First-principles data

Task: estimate the r2SCAN+U result for ZnMnIrO6 (P-31c).
Answer: m_h* (ab plane) 3.2 m_0 and hole effective mass along the c axis 5.4 m_0

Task: estimate the HSE06 result for Ca2SnO2S2 (C2/m).
Answer: calculated minimum direct band gap 3.42 eV, calculated electronic band gap E_g with SOC included 3.41 eV and calculated minimum direct band gap with spin-orbit coupling 3.42 eV

Task: estimate the r2SCAN+rVV10 result for W(110) on Ga2O3(100) (β-gallia structure) (remark: this method failed a lab check: a work of adhesion's change between two substrates).
Answer: separation work 1.90 J/m2, work of adhesion W_ad (at most 2γ_metal) 1.90 J/m2 and Young–Dupré contact angle 121 °

Task: estimate the r2SCAN+rVV10 result for a (10-11)-oriented Rb4CdBr6 surface (R-3c) (top layer Br, then half a plane of Rb and Rb, from the bulk band edges).
Answer: E_vac − E_VBM 5.81 eV

Task: estimate the r2SCAN+rVV10 result for a Hf3Te2(001) (I4/mmm)/LiCl(100) (Fm-3m) stack.
Answer: shortest distance across the interface 3.24 angstrom and interfacial dipole energy -0.0894 eV

Q: What does r2SCAN+rVV10 with HSE06 band edges give for a substitutional magnesium impurity at the aluminum site (MgAl) in AuAlSe2 (Ibam) (in the growth regime where the defect forms most readily)?
A: The formation energy ΔE_f with the Fermi level at the center of the bandgap is -0.13 eV.

Task: estimate the r2SCAN+D4 result for In3AlAs4 (R3m) (+0.8% uniaxial strain along [11-20]).
Answer: elastic strain energy 0.453 meV per atom and applied uniaxial stress (σ > 0 for tension) 0.676 GPa

Task: estimate the r2SCAN+rVV10 with HSE06 band edges result for Fm-3m PbS(100) on P42/mnm MgTa2O6(100).
Answer: band offset VBM(PbS) − VBM(MgTa2O6) 3.28 eV